Calculated properties

Rb2Pd2TlBi (Pm) | GGA-PBEsol | cell volume V: 191.0 Å³ | number of atoms in the cell: 6
Li2TaNbO6 (R3, No. 146) | GGA-PBEsol | cell volume V (hexagonal axes, 30 atoms): 315.3 Å³ | volume per atom: 10.51 Å³
Ca3Cd2Al (P4/mmm, No. 123) | HSE06 | cell volume V: 166.6 Å³ | number of formula units Z: 1 | volume per atom: 27.76 Å³
In3AsSeS (C2, No. 5) | HSE06 | cell volume V: 279.4 Å³ | number of formula units Z: 2 | volume per atom: 23.28 Å³
Mn4Co3IrSi4 (Pm, No. 6) | LDA | cell volume V (12 atoms): 137.3 Å³
Ta6Co6Al (R-3m, No. 166) | r²SCAN | cell volume V (hexagonal axes): 534.3 Å³ | number of atoms in the cell: 39
YSc2Ir3 (P4/mmm, No. 123) | r²SCAN | cell volume V (Z = 1): 105.9 Å³
BaPbP2Se6 (Pc) | r2SCAN+rVV10 | cell volume V (20 atoms): 549.4 Å³
FeIr3 (Pm-3m, No. 221) | r²SCAN | cell volume V: 55.12 Å³ | number of atoms in the cell: 4
In2ClBr (Amm2, No. 38) | rev-vdW-DF2 | cell volume V: 246.3 Å³ | number of formula units Z: 2 | volume per atom: 30.78 Å³
PtNi (R-3m, No. 166) | r2SCAN+rVV10 | cell volume V (hexagonal axes): 79.37 Å³ | number of atoms in the cell: 6
sodium nitrate (NaNO3) (P-1, No. 2) | r²SCAN | cell volume V: 127.3 Å³ | number of formula units Z: 2
BaTeS3 (Pnma) | GGA-PBEsol | cell volume V (20 atoms): 537.6 Å³ | volume per atom: 26.88 Å³
SrVO3 (P21/m) | GGA-PBEsol | cell volume V (Z = 2): 148.9 Å³
CsBaCO3F (P-6m2, No. 187) | vdW-DF2 | cell volume V (Z = 1): 146.4 Å³
SnReS2Se2 (P3m1) | PBE+D3(BJ) | cell volume V (6 atoms): 125.5 Å³
TbCr3Te3 (P-3m1) | r²SCAN | cell volume V (7 atoms): 175.1 Å³
RuTiCN (P63mc, No. 186) | AM05 | cell volume V: 79.96 Å³ | number of atoms in the cell: 8
SiSe2 (I-42d) | GGA-PBE | cell volume V: 330.0 Å³ | number of atoms in the cell: 12 | volume per atom: 27.50 Å³
GaInAsSb (R3m, No. 160) | GGA-PBE | cell volume V (hexagonal axes): 358.0 Å³ | number of atoms in the cell: 12
Ca(NH3)2Cl2 (Imma, No. 74) | r2SCAN+rVV10 | cell volume V: 569.8 Å³ | number of atoms in the cell: 44
Sn6Cd2TeSe7 (I4/mmm, No. 139) | GGA-PBEsol | cell volume V: 829.7 Å³ | number of atoms in the cell: 32 | volume per atom: 25.93 Å³
Ta2Cu3Ga (P63/mmc, No. 194) | GGA-PBE | cell volume V: 170.6 Å³ | number of formula units Z: 2
Nb8Au (I4/mmm, No. 139) | r²SCAN | cell volume V: 322.7 Å³ | number of formula units Z: 2